[DFT (r2SCAN)] Zn17YCa [R3m]: conventional cell volume (hexagonal axes, Z = 3) = 889.8 Å³, volume per atom = 15.61 Å³
[DFT (PBEsol)] InAg2O4 [I41/a]: conventional cell volume = 332.3 Å³, number of atoms in the cell = 28
[r2SCAN+rVV10] 2H-MoS2 [P63/mmc]: conventional cell volume (6 atoms) = 108.4 Å³
[DFT (r2SCAN)] HgLi2SiS3Se [P1]: conventional cell volume (Z = 1) = 173.7 Å³, volume per atom = 21.72 Å³
[PET-MAD-S 1.6+D3(BJ) (machine-learned potential)] In2AlN3 [P3m1]: conventional cell volume (6 atoms) = 81.99 Å³
[DFT (PBEsol)] InPd3Ag3Sb [Imm2]: conventional cell volume (Z = 2) = 272.5 Å³, volume per atom = 17.03 Å³
[DFT (r2SCAN)] GaAg8 [I4/mmm]: conventional cell volume = 308.1 Å³, number of formula units Z = 2
[DFT (PBEsol)] Cu2TlSe2 [I4/mmm]: conventional cell volume (Z = 2) = 202.2 Å³